Calculated properties

* hexagonal Ta2SiC (P63/mmc, #194): r2SCAN E_above_hull 68 meV atom⁻¹, crystal binding energy relative to isolated atoms 7.62 eV/atom, N(EF) 0.28 per eV per atom, Sommerfeld parameter γ from the bare DOS at EF 2.64 mJ/(mol K²), density 12.17 g cm⁻³, formation energy E_f calculated with spin–orbit coupling (SOC) -0.569 eV/atom
* monoclinic Ca2GaGe3 (Cm, #8): r2SCAN E_above_hull 140 meV atom⁻¹, crystal binding energy relative to isolated atoms 3.56 eV/atom, N(EF) 0.34 per eV per atom, Sommerfeld parameter γ from the bare DOS at EF 4.74 mJ/(mol K²), density 4.68 g cm⁻³
* monoclinic Ba2Sr3Ga4 (P21/c, #14): r2SCAN E_above_hull 37 meV atom⁻¹, crystal binding energy relative to isolated atoms 2.73 eV/atom, N(EF) 0.64 per eV per atom, Sommerfeld parameter γ from the bare DOS at EF 13.50 mJ/(mol K²), density 4.15 g cm⁻³
* Sc3Rh2Ga3Ge (P-62m): r2SCAN E_above_hull 131 meV atom⁻¹, crystal binding energy relative to isolated atoms 4.71 eV/atom, N(EF) 0.51 per eV per atom, Sommerfeld parameter γ from the bare DOS at EF 10.71 mJ/(mol K²), density 6.67 g cm⁻³
* Ta3CoAl2N (Fd-3m): r2SCAN E_above_hull 0.0 meV atom⁻¹, crystal binding energy relative to isolated atoms 6.54 eV/atom, N(EF) 0.47 per eV per atom, Sommerfeld parameter γ from the bare DOS at EF 7.70 mJ/(mol K²), density 11.77 g cm⁻³, formation energy E_f calculated with spin–orbit coupling (SOC) -0.743 eV/atom
* cubic Tb3SiBr3 (I4132, #214): r2SCAN+rVV10 E_above_hull 0.0 meV atom⁻¹, N(EF) 0.31 per eV per atom, Sommerfeld parameter γ from the bare DOS at EF 5.04 mJ/(mol K²), density 6.51 g cm⁻³
* SrRh2Cu (R3m): r2SCAN E_above_hull 57 meV atom⁻¹, crystal binding energy relative to isolated atoms 4.30 eV/atom, N(EF) 0.74 per eV per atom, Sommerfeld parameter γ from the bare DOS at EF 7.00 mJ/(mol K²), density 7.03 g cm⁻³
* tetragonal Mn3Ni12Ga (P4/mmm, #123): r2SCAN E_above_hull 0.0 meV atom⁻¹, crystal binding energy relative to isolated atoms 4.49 eV/atom, N(EF) 0.43 per eV per atom, Sommerfeld parameter γ from the bare DOS at EF 16.2 mJ/(mol K²), density 8.74 g cm⁻³
* Ca2Pt2Au (C2/c): r2SCAN E_above_hull 34 meV atom⁻¹, crystal binding energy relative to isolated atoms 4.71 eV/atom, N(EF) 0.26 per eV per atom, Sommerfeld parameter γ from the bare DOS at EF 3.10 mJ/(mol K²), density 10.42 g cm⁻³, formation energy E_f calculated with spin–orbit coupling (SOC) -0.893 eV/atom
* cubic PdAgZn2 (Fm-3m, #225): r2SCAN E_above_hull 34 meV atom⁻¹, crystal binding energy relative to isolated atoms 2.78 eV/atom, N(EF) 0.29 per eV per atom, Sommerfeld parameter γ from the bare DOS at EF 2.76 mJ/(mol K²), density 9.78 g cm⁻³
* orthorhombic Ba5In2Ga (Pbam, #55): r2SCAN E_above_hull 69 meV atom⁻¹, crystal binding energy relative to isolated atoms 2.61 eV/atom, N(EF) 0.73 per eV per atom, Sommerfeld parameter γ from the bare DOS at EF 13.84 mJ/(mol K²), density 4.89 g cm⁻³
* cubic Mn2RuSi (F-43m, #216): r2SCAN E_above_hull 42 meV atom⁻¹, crystal binding energy relative to isolated atoms 4.72 eV/atom, N(EF) 0.56 per eV per atom, Sommerfeld parameter γ from the bare DOS at EF 5.32 mJ/(mol K²), density 7.81 g cm⁻³
* La2MgGa3Al4 (P-4m2): r2SCAN E_above_hull 47 meV atom⁻¹, crystal binding energy relative to isolated atoms 3.71 eV/atom, N(EF) 0.58 per eV per atom, Sommerfeld parameter γ from the bare DOS at EF 13.7 mJ/(mol K²), density 4.87 g cm⁻³
* monoclinic Sr6PdAu2N (P21/c, #14): r2SCAN E_above_hull 67 meV atom⁻¹, crystal binding energy relative to isolated atoms 3.26 eV/atom, N(EF) 0.63 per eV per atom, Sommerfeld parameter γ from the bare DOS at EF 14.8 mJ/(mol K²), density 5.62 g cm⁻³, formation energy E_f calculated with spin–orbit coupling (SOC) -0.610 eV/atom
* monoclinic Rh2SbTe3 (Pm, #6): r2SCAN E_above_hull 22 meV atom⁻¹, crystal binding energy relative to isolated atoms 3.86 eV/atom, N(EF) 0.46 per eV per atom, Sommerfeld parameter γ from the bare DOS at EF 6.42 mJ/(mol K²), density 8.31 g cm⁻³, formation energy E_f calculated with spin–orbit coupling (SOC) -0.482 eV/atom
* cubic Ba2ZnTaO6 (Fm-3m, #225): r2SCAN E_above_hull 82 meV atom⁻¹, crystal binding energy relative to isolated atoms 5.78 eV/atom, N(EF) 0.49 per eV per atom, Sommerfeld parameter γ from the bare DOS at EF 11.7 mJ/(mol K²), density 7.53 g cm⁻³, formation energy E_f calculated with spin–orbit coupling (SOC) -2.726 eV/atom
* cubic SrCu4Bi (F-43m, #216): r2SCAN E_above_hull 323 meV atom⁻¹, crystal binding energy relative to isolated atoms 3.29 eV/atom, N(EF) 0.25 per eV per atom, Sommerfeld parameter γ from the bare DOS at EF 3.54 mJ/(mol K²), density 8.60 g cm⁻³, formation energy E_f calculated with spin–orbit coupling (SOC) 0.002 eV/atom
* tetragonal Ag2Au3 (I4/mmm, #139): r2SCAN E_above_hull 6 meV atom⁻¹, crystal binding energy relative to isolated atoms 3.27 eV/atom, N(EF) 0.26 per eV per atom, Sommerfeld parameter γ from the bare DOS at EF 3.05 mJ/(mol K²), density 15.4 g cm⁻³, formation energy E_f calculated with spin–orbit coupling (SOC) -0.063 eV/atom
* tetragonal Pt2MnAl (I4/mmm, #139): r2SCAN E_above_hull 54 meV atom⁻¹, crystal binding energy relative to isolated atoms 5.43 eV/atom, N(EF) 0.26 per eV per atom, Sommerfeld parameter γ from the bare DOS at EF 2.44 mJ/(mol K²), density 13.37 g cm⁻³, formation energy E_f calculated with spin–orbit coupling (SOC) -0.852 eV/atom
* Mg6Cu16Si7-type Zr6Ni16Ge7: r2SCAN E_above_hull 0.0 meV atom⁻¹, crystal binding energy relative to isolated atoms 5.28 eV/atom, N(EF) 0.58 per eV per atom, Sommerfeld parameter γ from the bare DOS at EF 39.4 mJ/(mol K²), density 8.56 g cm⁻³
* monoclinic Sr2RhIrO6 (C2/m, #12): r2SCAN E_above_hull 0.0 meV atom⁻¹, crystal binding energy relative to isolated atoms 5.18 eV/atom, N(EF) 0.21 per eV per atom, Sommerfeld parameter γ from the bare DOS at EF 4.9 mJ/(mol K²), density 7.70 g cm⁻³, formation energy E_f calculated with spin–orbit coupling (SOC) -1.869 eV/atom
* rhombohedral Nb7Zn6 (R-3m, #166): r2SCAN E_above_hull 45 meV atom⁻¹, crystal binding energy relative to isolated atoms 4.27 eV/atom, N(EF) 0.39 per eV per atom, Sommerfeld parameter γ from the bare DOS at EF 12.1 mJ/(mol K²), density 8.35 g cm⁻³
* Ta2Nb3Ru (Cmmm): r2SCAN E_above_hull 43 meV atom⁻¹, crystal binding energy relative to isolated atoms 7.09 eV/atom, N(EF) 0.64 per eV per atom, Sommerfeld parameter γ from the bare DOS at EF 9.00 mJ/(mol K²), density 11.96 g cm⁻³, formation energy E_f calculated with spin–orbit coupling (SOC) -0.174 eV/atom
* monoclinic Y2GaSi2 (C2/m, #12): r2SCAN E_above_hull 47 meV atom⁻¹, crystal binding energy relative to isolated atoms 4.84 eV/atom, N(EF) 0.37 per eV per atom, Sommerfeld parameter γ from the bare DOS at EF 4.40 mJ/(mol K²), density 4.89 g cm⁻³
* tetragonal Cu5SeS2 (I4/mmm, #139): r2SCAN+rVV10 E_above_hull 139 meV atom⁻¹, crystal binding energy relative to isolated atoms 3.77 eV/atom, N(EF) 0.48 per eV per atom, Sommerfeld parameter γ from the bare DOS at EF 8.96 mJ/(mol K²), density 6.18 g cm⁻³
* orthorhombic Cu7Ag (Cmmm, #65): r2SCAN E_above_hull 60 meV atom⁻¹, crystal binding energy relative to isolated atoms 3.71 eV/atom, N(EF) 0.27 per eV per atom, Sommerfeld parameter γ from the bare DOS at EF 5.20 mJ/(mol K²), density 9.39 g cm⁻³
* orthorhombic ordered Hf0.1875Zr0.8125 (Amm2, #38): r2SCAN E_above_hull 29 meV atom⁻¹, crystal binding energy relative to isolated atoms 5.80 eV/atom, N(EF) 0.73 per eV per atom, Sommerfeld parameter γ from the bare DOS at EF 1.71 mJ/(mol K²), density 7.67 g cm⁻³, formation energy E_f calculated with spin–orbit coupling (SOC) 0.010 eV/atom
* Sc3CuSe (C2/m): r2SCAN E_above_hull 82 meV atom⁻¹, crystal binding energy relative to isolated atoms 4.48 eV/atom, N(EF) 0.50 per eV per atom, Sommerfeld parameter γ from the bare DOS at EF 5.90 mJ/(mol K²), density 4.64 g cm⁻³
* orthorhombic Y6Zn5 (Immm, #71): r2SCAN E_above_hull 69 meV atom⁻¹, crystal binding energy relative to isolated atoms 3.20 eV/atom, N(EF) 1.08 per eV per atom, Sommerfeld parameter γ from the bare DOS at EF 28.0 mJ/(mol K²), density 5.37 g cm⁻³
* orthorhombic La5In2Se2 (Cmce, #64): r2SCAN+rVV10 E_above_hull 85 meV atom⁻¹, crystal binding energy relative to isolated atoms 4.78 eV/atom, N(EF) 0.84 per eV per atom, Sommerfeld parameter γ from the bare DOS at EF 17.82 mJ/(mol K²), density 6.65 g cm⁻³
* monoclinic Y2HfAu6 (C2/m, #12): r2SCAN E_above_hull 88 meV atom⁻¹, crystal binding energy relative to isolated atoms 4.63 eV/atom, N(EF) 0.37 per eV per atom, Sommerfeld parameter γ from the bare DOS at EF 7.92 mJ/(mol K²), density 13.97 g cm⁻³, formation energy E_f calculated with spin–orbit coupling (SOC) -0.739 eV/atom
* tetragonal Y8InS4 (I4/m, #87): r2SCAN+rVV10 E_above_hull 80 meV atom⁻¹, crystal binding energy relative to isolated atoms 5.30 eV/atom, N(EF) 0.46 per eV per atom, Sommerfeld parameter γ from the bare DOS at EF 14.0 mJ/(mol K²), density 4.83 g cm⁻³